DFT results

r2SCAN+rVV10 gives CsNaGa2Cl8 (space group R-3) an energy above the convex hull of 0.0 meV atom⁻¹, a cohesive energy of 3.32 eV/atom and a crystal density of 2.92 g cm⁻³.